First-principles data

r2SCAN+U gives orthorhombic UK2Br5 (space group Pnma, orthorhombic) a magnetic moment per atom of 0.38 Bohr magnetons per atom.
r2SCAN+U+rVV10 gives trigonal Mn2MgCsCl8 (space group P-3, trigonal) a magnetic moment per atom of 0.75 Bohr magnetons per atom.
r2SCAN+rVV10 predicts that Bi2MnHfS6 (space group Pbcn) has a magnetic moment per atom of 0.00 Bohr magnetons per atom.
r²SCAN gives tetragonal Ga2FeLa2Ge4 (space group I4/mmm, tetragonal) a magnetic moment per atom of 0.00 Bohr magnetons per atom.
r²SCAN gives orthorhombic CuYBaS3 (space group Cmcm, orthorhombic) a magnetic moment per atom of 0.00 Bohr magnetons per atom.
r2SCAN+U predicts that orthorhombic TiMnBa4O8 (space group Cmmm, orthorhombic) has a magnetic moment per atom of 0.00 Bohr magnetons per atom.
HSE06+D3 gives rhombohedral NOF3 (space group R3m, rhombohedral) a magnetic moment per atom of 0.00 Bohr magnetons per atom.
r2SCAN+U predicts that monoclinic PdCuO3 (space group C2/m, monoclinic) has a magnetic moment per atom of 0.00 Bohr magnetons per atom.
r2SCAN+U predicts that clinopyroxene CoCaSi2O6 has a magnetic moment per atom of 0.00 Bohr magnetons per atom.
r²SCAN gives NiPt12Ga3 (space group P4/mmm) a magnetic moment per atom of 0.00 Bohr magnetons per atom.
r²SCAN gives tetragonal Au2Ni (space group I4/mmm, tetragonal) a magnetic moment per atom of 0.00 Bohr magnetons per atom.
r²SCAN gives tetragonal Cu2SrO2 (space group I4_1/amd, tetragonal) a magnetic moment per atom of 0.00 Bohr magnetons per atom.
r²SCAN gives La2BeO4 (space group I-42d) a magnetic moment per atom of 0.00 Bohr magnetons per atom.
r²SCAN gives trigonal RhBaSbO6 (space group P312, trigonal) a magnetic moment per atom of 0.00 Bohr magnetons per atom.
r²SCAN gives cubic W2La2O9 (space group I2_13, cubic) a magnetic moment per atom of 0.00 Bohr magnetons per atom.
r²SCAN gives hexagonal NiCo5Rh4 (space group P-6m2, hexagonal) a magnetic moment per atom of 1.26 Bohr magnetons per atom.
HSE06+D3(BJ) gives GdInCl6 (space group C2/c) a magnetic moment per atom of 0.88 Bohr magnetons per atom.
r2SCAN+rVV10 gives verbeekite (PdSe2) a magnetic moment per atom of 0.00 Bohr magnetons per atom.
r2SCAN+U predicts that rhombohedral NpMg2CaO6 (space group R3, rhombohedral) has a magnetic moment per atom of 0.10 Bohr magnetons per atom.
r²SCAN gives cubic PtLaSr2O6 (space group Fm-3m, cubic) a magnetic moment per atom of 0.10 Bohr magnetons per atom.
LDA gives hexagonal AlFe3Ge2 (space group P6/mmm, hexagonal) a magnetic moment per atom of 0.69 Bohr magnetons per atom.
r²SCAN gives tetragonal AlMn2 (space group I4/mmm, tetragonal) a magnetic moment per atom of 0.00 Bohr magnetons per atom.
r2SCAN+rVV10 gives CsAu5Ga8 (space group Cmmm) a magnetic moment per atom of 0.00 Bohr magnetons per atom.
r²SCAN gives cubic InCu4Y (space group F-43m, cubic) a magnetic moment per atom of 0.00 Bohr magnetons per atom.
r2SCAN+rVV10 predicts that monoclinic Zr4SrTe8 (space group C2/m, monoclinic) has a magnetic moment per atom of 0.00 Bohr magnetons per atom.
LDA gives cubic AlCo2Ge (space group Fm-3m, cubic) a magnetic moment per atom of 0.25 Bohr magnetons per atom.
r2SCAN+rVV10 gives tetragonal SnCdAg2S4 (space group I-4, tetragonal) a magnetic moment per atom of 0.00 Bohr magnetons per atom.
vdW-DF-cx predicts that hexagonal ErCl2 (space group P6_3/mmc, hexagonal) (remark: 4f moments left out) has a magnetic moment per atom of 0.00 Bohr magnetons per atom.
r2SCAN+rVV10 predicts that tetragonal Ba2N (space group I4/mcm, tetragonal) (remark: the magnetic order is undecided) has a magnetic moment per atom of 0.23 Bohr magnetons per atom.
r²SCAN gives Fr3Pt2O4 (space group Cmcm) a magnetic moment per atom of 0.00 Bohr magnetons per atom.
LDA predicts that CrC (space group Fm-3m) has a magnetic moment per atom of 0.04 Bohr magnetons per atom.
r2SCAN+rVV10 gives orthorhombic Mn4HTe2Br3 (space group P222_1, orthorhombic) a magnetic moment per atom of 0.00 Bohr magnetons per atom.